Calculated properties

[r²SCAN+D4] Sb₁₆Te₃ (space group R3̄m, #166): magnetic moment per formula unit = 0.00 μB
[r²SCAN+rVV10] Sr2Y3Pd9P7 (space group P-6): magnetic moment = 0.00 μB per formula unit
[r2SCAN] Ba2AgWO6 (space group I4/mmm): total magnetic moment = 0.64 μB per formula unit
[r2SCAN] wolframite-type MgMoO4 (space group P2/c): net magnetic moment = 0.00 μB/formula unit
[r2SCAN] CsLa3Hf4Sb2Te2O24 (space group P-3): magnetic moment = 0.00 μB/formula unit
[WC] CrRhNi₂ (space group F222, #22): magnetic moment per formula unit = 0.00 μB
[r²SCAN+rVV10] KAgPuCl5 (space group C2/c): total magnetic moment = 5.00 μB/formula unit
[r2SCAN] Ti3Pt7Au4 (space group Cmmm): net magnetic moment = 0.00 μB per formula unit
[r2SCAN] Ti2MnNiRh2Al2 (space group P-4m2): net magnetic moment = 0.25 μB/formula unit
[HSE06] CaMnSnO₄ (space group Pmc2₁, #26): magnetic moment = 0.00 μB per formula unit
[r2SCAN] MnNiTe₂O₈ (space group P3̄m1, #164) (remark: another spin order may be lower): total spin moment per formula unit = 3.0 μB
[r2SCAN] Mg₇Si₂Bi₂ (space group Fd3̄m, #227): magnetic moment = 0.00 μB per formula unit
[r2SCAN] Cr₃Tl₂Se₆O₁₈ (space group P1, #1) (remark: another spin order may be lower): magnetic moment = 4.00 μB/formula unit
[HSE06] RbAcTe₂ (space group R3̄m, #166): magnetic moment per formula unit = 0.00 μB
[r2SCAN] Sr₃Al₂Ge₃ (space group P6̄2m, #189): magnetic moment = 0.00 μB per formula unit
[r2SCAN] CdGa₃SiP₅ (space group C222₁, #20): magnetic moment per formula unit = 0.00 μB
[HSEsol] LiSr₈Co₁₄RuO₃₂ (space group Pm, #6) (remark: the magnetic order is undecided): total spin moment = 3.00 μB per formula unit
[WC] L12 Fe₃Ni: net moment = 5.79 μB/formula unit
[r2SCAN] NaZr₃N₄ (space group R3̄m, #166): M_tot per f.u. = 0.00 μB
[r2SCAN] Na₃CaSi₈ (space group P4̄m2, #115): total spin moment = 0.00 μB per formula unit
[r²SCAN+U] Hg₂MnTeO₆ (space group R3̄, #148): total spin moment = 0.00 μB per formula unit
[r2SCAN] Pt₄B (space group R3c, #161): total magnetic moment per formula unit = 0.00 μB
[PBE] LaAu₂Cd (space group Fm3̄m, #225): net moment per formula unit = 0.00 μB
[r²SCAN+rVV10] C₁₆H₁₉ (space group P1̄, #2): net magnetic moment = 0.00 μB per formula unit